DFT results

hybrid DFT (HSE06) run on tetragonal Ga2SiS [I-42d, No. 122], S-site F (FS) finished: transition level above valence band (+1/-1) = 1.10 eV, transition level below conduction band (+1/-1) = 1.01 eV